stack of two TeO2 monolayers by r2SCAN+rVV10 → ideal work of separation 0.436 J/m^2, interfacial shear stiffness 37.0 GPa/nm, vertical gap between the layers' outermost atomic centres 2.08 Å